Compound; Space group; Method; Result
triclinic ScPSe₄; P1̄; r2SCAN with spin–orbit coupling; "valence spin splitting 0.00 meV; valence spin splitting coefficient α 0.00 eV Å; conduction spin splitting 0.00 meV; conduction spin splitting coefficient α 0.00 eV Å"
tetragonal radium tungsten oxide RaWO₄; I4₁/a; r2SCAN with spin–orbit coupling; "valence spin splitting 0.00 meV; valence spin splitting coefficient α 0.00 eV Å; conduction spin splitting 0.00 meV; conduction spin splitting coefficient α 0.00 eV Å"
Ag2ZnO4; I41/a; r2SCAN with spin–orbit coupling; "valence spin splitting 0.00 meV; valence spin splitting coefficient α 0.00 eV Å; conduction spin splitting 0.00 meV; conduction spin splitting coefficient α 0.00 eV Å"
orthorhombic Rb₂SnO₂S; Cmcm; r2SCAN with spin–orbit coupling; "valence spin splitting 0.00 meV; valence spin splitting coefficient α 0.00 eV Å; conduction spin splitting 0.00 meV; conduction spin splitting coefficient α 0.00 eV Å"
orthorhombic palladium fluoride PdF₄; P2₁2₁2₁; r2SCAN with spin–orbit coupling; "valence spin splitting 8 meV; valence spin splitting coefficient α 0.07 eV Å; conduction spin splitting 0.00 meV"
monoclinic Cs₂RbBAs₂; C2/c; r2SCAN with spin–orbit coupling; "valence spin splitting 0.00 meV; valence spin splitting coefficient α 0.00 eV Å; conduction spin splitting 0.00 meV; conduction spin splitting coefficient α 0.00 eV Å"
elpasolite Cs₂LiYCl₆; Fm3̄m; r2SCAN with spin–orbit coupling; "valence spin splitting 0.00 meV; valence spin splitting coefficient α 0.00 eV Å; conduction split off energy 0.052 eV; conduction spin splitting 0.00 meV; conduction spin splitting coefficient α 0.00 eV Å"
rock-salt CdS; Fm3̄m; r2SCAN with spin–orbit coupling; "valence spin splitting 0.00 meV; valence spin splitting coefficient α 0.00 eV Å; conduction spin splitting 0.00 meV; conduction spin splitting coefficient α 0.00 eV Å"
triclinic C₁₆H₁₇ClO; P1̄; r2SCAN with spin–orbit coupling; "valence spin splitting 0.00 meV; valence spin splitting coefficient α 0.00 eV Å; conduction spin splitting 0.00 meV; conduction spin splitting coefficient α 0.00 eV Å"
rhombohedral lanthanum zinc platinum oxide La₂ZnPtO₆; R3̄; r2SCAN with spin–orbit coupling; "valence spin splitting 0.00 meV; valence spin splitting coefficient α 0.00 eV Å; conduction spin splitting 0.00 meV; conduction spin splitting coefficient α 0.00 eV Å"
rhombohedral RbUO₂(NO₃)₃; R3̄c; r2SCAN with spin–orbit coupling; "valence spin splitting 0.00 meV; valence spin splitting coefficient α 0.00 eV Å; conduction spin splitting 0.00 meV; conduction spin splitting coefficient α 0.00 eV Å"
monoclinic Sr₃La(CN₂)₂F₅; Cm; r2SCAN with spin–orbit coupling; "valence spin splitting 5 meV; valence spin splitting coefficient α 0.06 eV Å; conduction spin splitting 0.00 meV"
orthorhombic cesium gallium bromide CsGaBr₄; Pnma; r2SCAN with spin–orbit coupling; "valence spin splitting 0.00 meV; valence spin splitting coefficient α 0.00 eV Å; conduction spin splitting 0.00 meV; conduction spin splitting coefficient α 0.00 eV Å"
hexagonal rubidium protactinium telluride RbPaTe₃; P6₃/mmc; r2SCAN with spin–orbit coupling; "valence spin splitting 0.00 meV; valence spin splitting coefficient α 0.00 eV Å; conduction spin splitting 0.00 meV; conduction spin splitting coefficient α 0.00 eV Å"
C20H22N4O6; P-1; r2SCAN with spin–orbit coupling; "valence spin splitting 0.00 meV; valence spin splitting coefficient α 0.00 eV Å; conduction spin splitting 0.00 meV; conduction spin splitting coefficient α 0.00 eV Å"
rhombohedral Y₃O₃S; R3̄; r2SCAN with spin–orbit coupling; "valence spin splitting 0.00 meV; valence spin splitting coefficient α 0.00 eV Å; conduction spin splitting 0.00 meV; conduction spin splitting coefficient α 0.00 eV Å"
monoclinic C₉H₁₃NOS₂; P2₁/m; r2SCAN with spin–orbit coupling; "valence spin splitting 0.00 meV; valence spin splitting coefficient α 0.00 eV Å; conduction spin splitting 0.00 meV; conduction spin splitting coefficient α 0.00 eV Å"
triclinic C₁₄H₂₀O₃; P1̄; r2SCAN with spin–orbit coupling; "valence spin splitting 0.00 meV; valence spin splitting coefficient α 0.00 eV Å; conduction spin splitting 0.00 meV; conduction spin splitting coefficient α 0.00 eV Å"
NiZrSnS3; P21/m; r2SCAN with spin–orbit coupling; "valence spin splitting 0.00 meV; valence spin splitting coefficient α 0.00 eV Å; conduction spin splitting 0.00 meV; conduction spin splitting coefficient α 0.00 eV Å"
orthorhombic ScTaPd₂Sn₂ intermetallic; Pmn2₁; r2SCAN with spin–orbit coupling; "valence spin splitting 32 meV; valence spin splitting coefficient α 0.19 eV Å; conduction spin splitting 14 meV; conduction spin splitting coefficient α 0.33 eV Å"
orthorhombic strontium lead titanium oxide SrPbTi₂O₆; Amm2; r2SCAN with spin–orbit coupling; "valence spin splitting 0.00 meV; valence spin splitting coefficient α 0.18 eV Å; conduction spin splitting 0.00 meV"
C4H3O2N2I; P21; r2SCAN with spin–orbit coupling; "valence spin splitting 81 meV; valence spin splitting coefficient α 0.36 eV Å; conduction spin splitting 20 meV"
triclinic VN₃S₂Br₂; P1̄; r2SCAN with spin–orbit coupling; "valence spin splitting 0.00 meV; valence spin splitting coefficient α 0.00 eV Å; conduction spin splitting 0.00 meV; conduction spin splitting coefficient α 0.00 eV Å"
monoclinic Ta₂TeO₈; C2/m; r2SCAN with spin–orbit coupling; "valence spin splitting 0.00 meV; valence spin splitting coefficient α 0.00 eV Å; conduction spin splitting 0.00 meV; conduction spin splitting coefficient α 0.00 eV Å"